Crystal & Space group & System & Method & Lowest optical-branch frequency at the BZ center (negative for an imaginary mode) [cm-1] \\
\hline
TiRh5 & Cmmm & +2% uniaxial strain along [001] & DFT (PBEsol) & 132.7 \\